{"formula": "Na3In2Hf4N8F", "sg": "P3m1", "xc": "HSE06 hybrid DFT", "lattice thermal conductivity along a at 300 K by the Boltzmann equation in HSE06 [W/(m K)]": 13.63, "lattice thermal conductivity along b at 300 K by the Boltzmann equation in HSE06 [W/(m K)]": 13.63, "lattice thermal conductivity along c at 300 K by the Boltzmann equation in HSE06 [W/(m K)]": 1.87, "free path beyond which half of the heat is carried at 300 K by the Boltzmann equation in HSE06 [nm]": 18.6, "mean lattice thermal conductivity with one isotope of each element at 300 K by the Boltzmann equation in HSE06 [W/(m K)]": 9.77, "share of the heat-carrying phonons' scattering that is by four-phonon collisions at 300 K by the Boltzmann equation in HSE06 [%]": 9.8}
{"formula": "orthorhombic Hf3O3N2", "sg": "Cmcm, no. 63", "xc": "HSE06 hybrid DFT", "lattice thermal conductivity along a at 300 K by the Boltzmann equation in HSE06 [W/(m K)]": 17.32, "lattice thermal conductivity along b at 300 K by the Boltzmann equation in HSE06 [W/(m K)]": 12.91, "lattice thermal conductivity along c at 300 K by the Boltzmann equation in HSE06 [W/(m K)]": 18.39, "free path beyond which half of the heat is carried at 300 K by the Boltzmann equation in HSE06 [nm]": 108.4, "mean lattice thermal conductivity with one isotope of each element at 300 K by the Boltzmann equation in HSE06 [W/(m K)]": 16.27, "share of the heat-carrying phonons' scattering that is by four-phonon collisions at 300 K by the Boltzmann equation in HSE06 [%]": 5.0}